First-principles data

compound, space group, theory, result
α-Sn, No. 227, PBEsol, volume of the conventional unit cell (8 atoms) 283.5 Å³
AgHgSeBr, No. 51, r2SCAN+rVV10, cell volume V (16 atoms) 438.2 Å³
PrNiSi₂, No. 63, r²SCAN, volume of the conventional unit cell (16 atoms) 279.4 Å³
HgZn₄BeTe₆, No. 113, r2SCAN+rVV10, unit cell volume 671.5 Å³; number of formula units Z 2
CaIr₂C₂, No. 70, r²SCAN, volume of the conventional unit cell (Z = 8) 559.4 Å³
Zr₆AlAs₂, No. 189, MS-B86bl, volume of the unit cell 183.1 Å³; number of atoms in the cell 9
Y₂Pt₃InGa₄, No. 115, r²SCAN, unit cell volume 190.9 Å³; number of formula units Z 1
Cr₃CoTe₄Br₄, No. 1, rVV10, cell volume V (Z = 1) 313.2 Å³; volume per atom 26.10 Å³
Zr₂Mn₃Os, No. 194, r²SCAN, unit-cell volume 193.2 Å³; number of atoms in the cell 12; volume per atom 16.10 Å³
ordered Hf₀.₂₅Zr₀.₂₅Ti₀.₅N, No. 139, PET-OMAD-S (machine-learned potential), conventional cell volume 168.7 Å³; number of atoms in the cell 16
WNF, No. 143, r²SCAN, unit cell volume (Z = 24) 855.4 Å³
VNbO₄, No. 115, PBEsol, unit cell volume 58.88 Å³; number of atoms in the cell 6
epsilon-TaN, No. 189, PBEsol, conventional cell volume 67.14 Å³; number of atoms in the cell 6; volume per atom 11.19 Å³
Li₂Fe₄S₇, No. 1, PBEsol, unit cell volume 239.3 Å³; number of formula units Z 1; volume per atom 18.41 Å³
Ce₃PdPt₂TlPb₂, No. 38, r²SCAN, unit cell volume 434.7 Å³; number of formula units Z 2; volume per atom 24.15 Å³
InAl2GaBAs5, Cm, r²SCAN, unit-cell volume (20 atoms) 435.7 Å³